{"formula": "LaRh6Ge4", "sg": "P-6m2", "xc": "r²SCAN", "magnetic moment [μB/formula unit]": 0.00}
{"formula": "Fe6Co2MnNi", "sg": "P4mm", "xc": "PBEsol+SOC", "remark": "another spin order may be lower", "magnetic moment [μB per formula unit]": 19.9}
{"formula": "NiPt2Pd", "sg": "P4/mmm", "xc": "r²SCAN", "total spin moment [μB/formula unit]": 2.01}
{"formula": "RuGe", "sg": "P213", "xc": "HSE06+D3", "magnetic moment [μB per formula unit]": 0.00}
{"formula": "ScMoGa6", "sg": "Cmmm", "xc": "r²SCAN", "net magnetic moment [μB/formula unit]": 0.00}
{"formula": "YAlSi", "sg": "Cmcm", "xc": "r²SCAN", "net moment [μB per formula unit]": 0.00}
{"formula": "La3Ni2Ga3", "sg": "C2/m", "xc": "r²SCAN", "magnetic moment [μB per formula unit]": 0.00}
{"formula": "Mg3Pr", "sg": "Fm-3m", "xc": "mBEEF", "remark": "other calculations of this phase find no net moment", "net moment [μB/formula unit]": 2.59}
{"formula": "WMn", "sg": "Pm-3m", "xc": "GGA-PBEsol", "remark": "not the ground state; doubtful", "total spin moment [μB/formula unit]": 0.55}
{"formula": "La3Re2N7", "sg": "Cmmm", "xc": "r²SCAN", "magnetic moment [μB/formula unit]": 0.00}
{"formula": "chalcopyrite InAlAs2", "sg": "I-42d", "xc": "r2SCAN+rVV10", "magnetic moment [μB per formula unit]": 0.00}
{"formula": "W4GaC2", "sg": "Cmcm", "xc": "r²SCAN", "magnetic moment per formula unit [μB]": 0.00}
{"formula": "W7PoO24", "sg": "P-1", "xc": "r2SCAN+U", "net magnetic moment [μB/formula unit]": 0.00}
{"formula": "HfCoNiIn", "sg": "F-43m", "xc": "r²SCAN", "net magnetic moment per formula unit [μB]": 2.0}
{"formula": "MgFeO2", "sg": "Pmmm", "xc": "r²SCAN", "net magnetic moment [μB per formula unit]": 0.00}
{"formula": "CsMoF4", "sg": "P-62m", "xc": "r²SCAN", "magnetic moment per formula unit [μB]": 0.00}
{"formula": "Mo2Mn4Al3C3", "sg": "C2/c", "xc": "r²SCAN", "net magnetic moment per formula unit [μB]": 0.11}
{"formula": "InPaO4", "sg": "I41/amd", "xc": "r2SCAN+rVV10", "net moment per formula unit [μB]": 0.00}
{"formula": "HfFe3", "sg": "R-3m", "xc": "LDA", "total magnetic moment [μB per formula unit]": 5.78}
{"formula": "GdKS2", "sg": "R-3m", "xc": "GGA-PBEsol", "remark": "other calculations of this phase find no net moment", "magnetic moment [μB per formula unit]": 7.0}
{"formula": "ReF4", "sg": "P2/c", "xc": "r2SCAN+rVV10", "total spin moment per formula unit [μB]": 0.00}
{"formula": "HfTi3Zn2", "sg": "P-3m1", "xc": "r2SCAN-L", "remark": "doubtful; another spin order may be lower", "net magnetic moment per formula unit [μB]": 3.12}
{"formula": "Na2VSi3O9", "sg": "R3", "xc": "r²SCAN", "remark": "another spin order may be lower", "magnetic moment [μB per formula unit]": 1.01}
{"formula": "Th3P4-type La3Se4", "xc": "rev-vdW-DF2", "total spin moment [μB/formula unit]": 0.00}